Computed values

[DFT (r2SCAN)] ordered MgSe0.4Te0.6 in R3m, rhombohedral: conventional cell volume (hexagonal axes) = 916.8 Å³, number of atoms in the cell = 30, volume per atom = 30.56 Å³
[SCAN] B2 TaRu in Pm-3m: unit-cell volume = 30.93 Å³, number of formula units Z = 1
[r2SCAN+U] LiMo2O4 in Imma: unit cell volume (28 atoms) = 333.2 Å³, volume per atom = 11.90 Å³
[r2SCAN+rVV10] Mn2RhTe6 in P-31m: unit cell volume = 232.4 Å³, number of atoms in the cell = 9, volume per atom = 25.82 Å³
[r2SCAN+rVV10] ordered Mg0.25Zn0.75S in I-42m, tetragonal: unit cell volume (16 atoms) = 321.4 Å³
[DFT (r2SCAN)] Au8Sr2CaBa in C2/m, monoclinic: unit cell volume = 610.5 Å³, number of formula units Z = 2
[DFT (r2SCAN)] Al6MoNb in Cmmm, orthorhombic: unit cell volume = 245.0 Å³, number of formula units Z = 2
[DFT (LDA)] Al3P2As in P3m1, trigonal: unit cell volume (6 atoms) = 124.6 Å³
[DFT (r2SCAN)] BeNaAs in P63/mmc, hexagonal: unit cell volume = 112.6 Å³, number of formula units Z = 2
[r2SCAN+rVV10] mercurous chloride (HgCl) in P21/c, monoclinic: cell volume V (8 atoms) = 207.8 Å³
[DFT-PBE] tungsten mononitride (WN) in P63/mmc, hexagonal: unit cell volume = 81.27 Å³, number of formula units Z = 4
[DFT (r2SCAN)] ordered In0.125Ga0.625Al0.25P0.25As0.75 in Fmm2, orthorhombic: unit cell volume = 1459 Å³, number of atoms in the cell = 64
[WC] hexagonal close-packed lithium: unit cell volume = 40.58 Å³, number of atoms in the cell = 2
[PET-OMat-S (machine-learned potential)] PbCd3Se4 in Pmmm, orthorhombic: volume of the conventional unit cell = 202.7 Å³, number of formula units Z = 1, volume per atom = 25.34 Å³
[rev-vdW-DF2] TaSn2Se4Te2 in C2/m, monoclinic: unit cell volume (Z = 2) = 506.3 Å³
[DFT-PBE] CsLiBrCl in P4/nmm: unit-cell volume = 258.3 Å³, number of atoms in the cell = 8
[DFT (r2SCAN)] Zn2Au2Sr in I4/mmm, tetragonal: cell volume (10 atoms) = 213.0 Å³
[DFT (r2SCAN)] YSnNbO6 in P21/c: unit cell volume = 444.6 Å³, number of atoms in the cell = 36
[DFT-PBEsol] Zr4Sn3HfP2 in Fmmm, orthorhombic: cell volume (Z = 4) = 948.6 Å³, volume per atom = 23.72 Å³
[DFT (r2SCAN)] HfCu2Te3 in C2/m, monoclinic: volume of the unit cell (Z = 4) = 602.2 Å³
[r2SCAN+rVV10] Sn7Zn6Cu2MoAs16 in P-4, tetragonal: conventional cell volume (Z = 1) = 778.6 Å³
[GAM] cristobalite-type aluminum phosphate in I-4, tetragonal: cell volume V = 188.5 Å³, number of atoms in the cell = 12
[r2SCAN+U] Np4BaO12 in C2/m, monoclinic: unit cell volume = 606.6 Å³, number of formula units Z = 2, volume per atom = 17.84 Å³
[DFT-PBEsol] tantalum pentoxide (Ta2O5) in I4/mmm, tetragonal: unit cell volume (Z = 2) = 264.5 Å³
[r2SCAN+rVV10] Bi2Ba7KSbTe3 in P1, triclinic: unit cell volume = 575.7 Å³, number of formula units Z = 1
[r2SCANh] PbZn16Ge8Si7As32 in P-4, tetragonal: unit cell volume = 1420 Å³, number of atoms in the cell = 64
[DFT (r2SCAN)] MgBe2H6 in P21: conventional cell volume = 154.1 Å³, number of formula units Z = 2, volume per atom = 8.560 Å³
[PBE+D3(BJ)] TiSiS4 in P-4m2, tetragonal: volume of the unit cell (Z = 1) = 129.1 Å³
[PET-OMat-S (machine-learned potential)] AlY2 in Pnma, orthorhombic: volume of the conventional unit cell (12 atoms) = 319.1 Å³, volume per atom = 26.59 Å³
[rev-vdW-DF2] PbSrBr4 in P4/nmm, tetragonal: unit cell volume (Z = 2) = 380.6 Å³, volume per atom = 31.72 Å³
[PBE+D3(BJ)] Bi2Te2ClI in P3m1, trigonal: unit-cell volume = 208.7 Å³, number of formula units Z = 1, volume per atom = 34.79 Å³
[DFT (LDA)] Zr2PdGe in P4/mmm: conventional cell volume (Z = 1) = 69.22 Å³